Within r2SCAN+rVV10 with HSE06 band edges, a K-for-Ba substitution ($\mathrm{K_{Ba}}$) in Ba$_2$CaAl$_2$P$_4$ (C2/m) (in the growth that favours it most) is found to have a formation energy at the VBM for charge state +1 of 0.96 eV, a formation energy at the VBM for charge state 0 of 0.65 eV and a formation energy at the VBM for charge state -1 of 0.69 eV.
Mobile holes (h⁺) in chalcopyrite AgGaS$_2$ (I$\bar{4}$2d) was studied in r2SCAN + SOC, where its absolute Seebeck coefficient S(T = 300 K) at doping level N = 1e+18 cm⁻³ equals 557 μV/K, its absolute Seebeck coefficient S(T = 300 K) at doping level N = 1e+19 cm⁻³ equals 364 μV/K, its absolute Seebeck coefficient S(T = 300 K) at doping level N = 1e+20 cm⁻³ equals 206 μV/K and its absolute Seebeck coefficient S(T = 300 K) at doping level N = 1e+21 cm⁻³ equals 101 μV/K.
Within r²SCAN, Bi$_3$In$_5$S$_{12}$ (C2/m) is found to have a nearest-neighbour bond length d(In–S) of 2.52 Å and a nearest-neighbour bond length d(Bi–S) of 2.63 Å.
HfCl2 (P21/m) was studied in r2SCAN+rVV10, where its energy above the hull (EAH) equals 68 meV/atom, its E$_{coh}$ per atom equals 4.92 eV per atom, its crystallographic density D$_x$ equals 6.37 g/cm^3 and its ΔH$_f$ (incl. SOC) equals -1.811 eV per atom.
Within r²SCAN, ScTi$_2$Zn$_3$ (P4/mmm) is found to have an imaginary part of the dielectric constant due to interband transitions at 0.5 eV of 28, an imaginary part of the dielectric constant due to interband transitions at 0.75 eV of 27, an imaginary part of the dielectric constant due to interband transitions at 1 eV of 30, an imaginary part of the dielectric constant due to interband transitions at 1.25 eV of 28, an imaginary part of the dielectric constant due to interband transitions at 1.5 eV of 27 and an imaginary part of the dielectric constant due to interband transitions at 2 eV of 20.
Within r²SCAN, Ni2HfGe (P63/mmc) is found to have a modulus of elasticity in shear of 91.4 GPa, an E-modulus of 235 GPa, a lateral contraction ratio ν of 0.29, a crystallographic density D$_x$ of 10.9 g/cm^3, a K of 184 GPa and a universal anisotropy of 0.04.
Within LDA, Y$_2$CuTe (R3m) (on the lattice of Y2PdTe) is found to have a DOS within ~0.2 eV of E$_F$ of 0.837 states/eV per atom and an avg. Fermi velocity v$_F$ of 2.732 10⁵ m/s.
MgIn2Te4 (P-42m) was studied in r2SCAN+rVV10 shifted to the HSE06 gap, where its refractive index n (λ → ∞) equals 2.77, its high-frequency relative permittivity equals 7.66, its index of refraction at 589 nm equals 3.23, its static electronic birefringence equals 0.043, its double refraction for 589 nm light equals 0.108 and its lowest photon energy with direct absorption coefficient α$_{dir}$ ≥ 1 μm⁻¹ equals 1.69 eV.
glassy La$_2$O$_3$–HfO$_2$–Y$_2$O$_3$–Ta$_2$O$_5$ (41.7 mol% La$_2$O$_3$, 33.3 mol% HfO$_2$, 13.3 mol% Y$_2$O$_3$, 11.7 mol% Ta$_2$O$_5$) was studied in r2SCAN+rVV10 (remark: a learned potential made the glass; this method failed its lab check; its conductivities tend to be low), where its harmonic Allen-Feldman heat conductivity at 300 K equals 0.746 W/(m K) and its thermal diffusivity (300 K) equals 0.333 mm²/s.
Within r2SCAN+U+rVV10, In2CrBr8 (C2/m) is found to have an electron effective mass for density of states calculations of 9.8 mₑ, a conduction-band effective DOS at 300 K of 7.7e+20 cm⁻³, an energy of the next same-spin conduction band above the lowest conduction band of 0.01 eV, a m$_h$ of 8.7 mₑ, a hole DOS effective mass of 6.5 mₑ and an effective valence band density of states (300 K) of 4.1e+20 cm⁻³.
Within r²SCAN, a P-for-N substitution ($\mathrm{P_{N}}$) in W$_3$Ni$_2$N (P4$_1$32) (1 in 4) is found to have a DOS within ~0.4 eV of E$_F$ of 0.585 states/eV per atom.
Na$_2$NiMnO$_4$ (P2/m) was studied in r2SCAN+U, where its nearest-neighbour bond length d(Mn–O) equals 1.91 Å, its nearest-neighbour bond length d(Ni–O) equals 2.05 Å and its nearest-neighbour bond length d(Na–O) equals 2.27 Å.
Ba4SSe3 (Pmmm) was studied in r2SCAN+D3(BJ), where its computed max. energy gap near E$_F$ equals 2.380 eV and its computed energy gap between occupied and unoccupied states equals 2.380 eV.
Within r2SCAN+rVV10, Cu$_3$(SeO$_3$)$_2$Br$_2$ (C2/m) is found to have an effective mass of electrons in the layer plane of 1.2 mₑ, an electron effective mass for density of states calculations of 2.3 mₑ, a conduction-band effective DOS at 300 K of 8.5e+19 cm⁻³, an energy of the next same-spin conduction band above the lowest conduction band of 0.01 eV, a m$_h$ of 3.3 mₑ and an effective mass of holes within the layers of 3.5 mₑ.
ordered CaMg$_{0.5}$Zn$_{1.5}$Sn$_2$ (P$\bar{4}$m2) was studied in r²SCAN, where its C$_{abs}$/V of a small sphere in water (400–700 nm) equals 9.6 μm²/μm³ and its C$_{abs}$/V of a small sphere in water (700–1350 nm) equals 6.0 μm²/μm³.
Pd$_2$Pt$_5$Cu (I4/mmm) was studied in r²SCAN, where its ⟨V$_{Bader}$⟩(Pd) equals 14.0 Å^3, its ⟨V$_{Bader}$⟩(Pt) equals 16.0 Å^3 and its ⟨V$_{Bader}$⟩(Cu) equals 9.8 Å^3.